DFT results

Calculations on CoAuTl3 [P3m1] with LDA yield a unit cell volume of 102.8 Å³ and a number of atoms in the cell of 5.